Simulation summary

Task: estimate the r²SCAN result for ScAgCaS$_3$ (space group P2$_1$/m, monoclinic).
Answer: vibrational entropy (50 K) 23.4 J/(mol K), vibrational entropy (100 K) 66.0 J/(mol K), vibrational entropy (200 K) 141.0 J/(mol K), vibrational entropy (298 K) 194.4 J/(mol K), vibrational entropy (600 K) 294.6 J/(mol K) and vibrational entropy (1000 K) 370.2 J/(mol K)

Q: What does r2SCAN+rVV10 give for CdTbRbTe$_3$ (space group Cmcm, orthorhombic)?
A: The vibrational entropy (50 K) is 61.2 J/(mol K), the vibrational entropy (100 K) is 138.0 J/(mol K), the vibrational entropy (200 K) is 233.4 J/(mol K), the vibrational entropy (298 K) is 291.0 J/(mol K), the vibrational entropy (600 K) is 394.8 J/(mol K) and the vibrational entropy (1000 K) is 471.0 J/(mol K).